Cu4K2Te3 in P-62m
functional: r2SCAN+rVV10
volumetric mass density: 4.60 g cm⁻³
cohesive energy Ec: 3.24 eV/atom

B4NbTa2 in Immm
functional: DFT (PBE)
volumetric mass density: 11.30 g cm⁻³
E_compound − E_competing phases: -11 meV atom⁻¹
cohesive energy Ec: 7.69 eV/atom
density of states at the Fermi level: 0.27 per eV per atom

BaMgSi in P2_1/m
functional: r2SCAN meta-GGA
volumetric mass density: 3.69 g cm⁻³
E_compound − E_competing phases: 44 meV atom⁻¹
cohesive energy Ec: 3.24 eV/atom
experiment: BaMgSi (anti-PbFCl type, P4/nmm): density = 3.76 g/cm³ (from cell volume, X-ray)

B4NiTh in P4/mmm
functional: r2SCAN meta-GGA
volumetric mass density: 8.72 g cm⁻³
E_compound − E_competing phases: -32 meV atom⁻¹
cohesive energy Ec: 6.53 eV/atom
density of states at the Fermi level: 0.24 per eV per atom

FeMnO4 in Imma
functional: r2SCAN+U
volumetric mass density: 4.49 g cm⁻³

MgCo2O3 in C2/m
functional: r2SCAN+U
volumetric mass density: 5.49 g cm⁻³
E_compound − E_competing phases: 3 meV atom⁻¹

As3Cl2NaO4 in P1
functional: r2SCAN+rVV10
volumetric mass density: 3.84 g cm⁻³
E_compound − E_competing phases: 53 meV atom⁻¹
cohesive energy Ec: 3.80 eV/atom

GeIr6P2 in P-3m1
functional: r2SCAN meta-GGA
volumetric mass density: 16.13 g cm⁻³
E_compound − E_competing phases: 47 meV atom⁻¹
cohesive energy Ec: 6.28 eV/atom
density of states at the Fermi level: 0.45 per eV per atom

sodium wolframate (Na2WO4) in Fddd
functional: r2SCAN meta-GGA
volumetric mass density: 4.62 g cm⁻³
E_compound − E_competing phases: 46 meV atom⁻¹
cohesive energy Ec: 5.36 eV/atom

AlNaO4Si in P1
functional: r2SCAN+rVV10
volumetric mass density: 2.47 g cm⁻³
E_compound − E_competing phases: 23 meV atom⁻¹
cohesive energy Ec: 5.99 eV/atom
experiment: AlNaO4Si (carnegieite): density = 2.5 g/cm³

ZnNi6O8 in Cmmm
functional: r2SCAN+U
volumetric mass density: 6.29 g cm⁻³

Cs4HgP2 in R-3m
functional: r2SCAN+rVV10
volumetric mass density: 4.31 g cm⁻³
E_compound − E_competing phases: -58 meV atom⁻¹
cohesive energy Ec: 2.06 eV/atom

Li5ScCl8 in Cmmm
functional: r2SCAN meta-GGA
volumetric mass density: 2.19 g cm⁻³
E_compound − E_competing phases: 3 meV atom⁻¹
cohesive energy Ec: 3.77 eV/atom

Ba2H5Rh in P4/nmm
functional: r2SCAN meta-GGA
volumetric mass density: 4.90 g cm⁻³
E_compound − E_competing phases: 0 meV atom⁻¹
cohesive energy Ec: 3.29 eV/atom

CoIrOs4W2 in Amm2
functional: r2SCAN meta-GGA
volumetric mass density: 20.49 g cm⁻³
cohesive energy Ec: 7.63 eV/atom
density of states at the Fermi level: 0.49 per eV per atom

BiCaRb in P4/nmm
functional: r2SCAN meta-GGA
volumetric mass density: 4.30 g cm⁻³
E_compound − E_competing phases: -94 meV atom⁻¹
cohesive energy Ec: 2.60 eV/atom

Al2CuFe in Fm-3m
functional: r2SCAN meta-GGA
volumetric mass density: 5.72 g cm⁻³
cohesive energy Ec: 4.17 eV/atom
density of states at the Fermi level: 0.32 per eV per atom

MnSeO3·H2O in Ama2
functional: r2SCAN+U
volumetric mass density: 3.43 g cm⁻³

NaO6VW in P3
functional: DFT (PBEsol)
volumetric mass density: 5.18 g cm⁻³

F24MgNa8Ni4Sr3 in P1
functional: r2SCAN+U
volumetric mass density: 3.82 g cm⁻³
E_compound − E_competing phases: 32 meV atom⁻¹

CoFe2Pd in R-3m
functional: r2SCAN meta-GGA
volumetric mass density: 9.05 g cm⁻³
E_compound − E_competing phases: 223 meV atom⁻¹
cohesive energy Ec: 4.50 eV/atom
density of states at the Fermi level: 0.95 per eV per atom

MnO3Zn2 in Cmc2_1
functional: r2SCAN meta-GGA
volumetric mass density: 5.28 g cm⁻³
E_compound − E_competing phases: 17 meV atom⁻¹
cohesive energy Ec: 4.16 eV/atom

thallium monochloride (TlCl) in Fm-3m
functional: r2SCAN meta-GGA
volumetric mass density: 5.98 g cm⁻³
E_compound − E_competing phases: 7 meV atom⁻¹
cohesive energy Ec: 2.86 eV/atom
experiment: density = 6.37 g/cm³ (NaCl structure); TlCl (Pm-3m): cohesive energy = 508 kJ/mol (heats of formation)

I2NZr2 in P-3m1
functional: r2SCAN+rVV10
volumetric mass density: 6.66 g cm⁻³
E_compound − E_competing phases: 138 meV atom⁻¹
cohesive energy Ec: 5.23 eV/atom
density of states at the Fermi level: 0.34 per eV per atom